crystal  symmetry  system  theory  result
Hf$_{5}$Cu$_{3}$  P4/mmm, #123  -  PBEsol, harmonic  minimum PBEsol ω$_{opt}$ at Γ (< 0 if imaginary) 47 1/cm; highest Γ-point phonon frequency without LO-TO splitting (PBEsol) 164 1/cm; lowest cell-doubling zone-boundary phonon frequency from PBEsol (imaginary frequencies given as negative) -25 1/cm; largest imaginary phonon frequency from PBEsol (shown as negative, 0 if none) -25 1/cm; maximum phonon frequency (PBEsol) 172 1/cm
ordered PbTe$_{0.5}$Se$_{0.5}$  R-3m, #166  element: Te  PBEsol, harmonic  minimum PBEsol ω$_{opt}$ at Γ (< 0 if imaginary) 46 1/cm; highest Γ-point phonon frequency without LO-TO splitting (PBEsol) 123 1/cm; lowest cell-doubling zone-boundary phonon frequency from PBEsol (imaginary frequencies given as negative) 28 1/cm; largest imaginary phonon frequency from PBEsol (shown as negative, 0 if none) 0 1/cm; maximum phonon frequency (PBEsol) 139 1/cm; average phonon wavenumber in GGA-PBEsol 75 1/cm